Calculated properties

CaCrMoO6 in Cm / LAK (remark: another spin order may be lower) / magnetic moment 2.00 μB per formula unit
Mn3Ag5 in P2/m / HSE / net magnetic moment 0.00 μB per formula unit
monoclinic CCd8Sb15Si8 in C2 / HSEsol / total spin moment 0.00 μB/formula unit
Zr2Be16Al in R3m / r²SCAN / total magnetic moment 0.00 μB/formula unit
orthorhombic HgNi2Y2 in Cmmm / r²SCAN / total spin moment 0.00 μB/formula unit
FeCoSi2 in P4/mmm / DFT-LDA (remark: another spin order may be lower) / total magnetic moment 0.64 μB per formula unit
hexagonal As3LaMn3 in P6_3/mmc / GGA-PBE / magnetic moment 0.00 μB per formula unit
orthorhombic BiCs2Hg2Sb in Pmm2 / r2SCAN+rVV10 / total spin moment 0.00 μB per formula unit
trigonal FeKMo2O8 in P-3m1 / r2SCAN+U / magnetic moment 0.00 μB/formula unit
monoclinic BeGa2GeN4 in Pc / r2SCAN+rVV10 / net moment per formula unit 0.00 μB
MnFe3B4 in Pmm2 / HISS / total spin moment per formula unit 9.81 μB
Cs2TeSe3 in P21/c / r2SCAN+rVV10 / magnetic moment per formula unit 0.00 μB
rhombohedral scandium monoboride in R-3m / GGA-PBE / total magnetic moment 0.00 μB per formula unit
rhombohedral AgCuF6 in R-3 / r2SCAN+D4 / total magnetic moment 0.00 μB/formula unit
orthorhombic MnPd4Zn3 in Pmmm / GGA-PBEsol / magnetic moment 4.55 μB/formula unit
CaIn2O2 in P21/c / r²SCAN / net moment per formula unit 0.00 μB